Computed values

According to r²SCAN, Os4Pd2P3 in I4/mmm has a unit cell volume of 263.7 Å³ and a number of atoms in the cell of 18.
At the r²SCAN level, Pt5NiGeSi2 in Amm2 shows a unit cell volume of 261.5 Å³ and a number of atoms in the cell of 18.
At the HSE level, Nb4B2SnTe in P-6m2 shows a unit cell volume of 130.9 Å³ and a number of formula units Z of 1.
At the GGA-PBEsol level, Sn2ZnN in P63/mmc shows a unit cell volume (8 atoms) of 141.7 Å³.
At the r²SCAN level, Ge2TeS2 in Cc shows a unit cell volume of 710.1 Å³ and a number of atoms in the cell of 20.
At the PET-OMAD-S (machine-learned potential) level, Ga2Al3As2Sb2P in Cm shows a unit cell volume of 490.5 Å³ and a number of formula units Z of 2.
According to r²SCAN+U, K2Np(PO4)2 in P-3 has a unit cell volume (Z = 1) of 219.8 Å³.
At the r²SCAN level, Ca2MgTeSe2 in Immm shows a unit cell volume of 313.7 Å³ and a number of atoms in the cell of 12.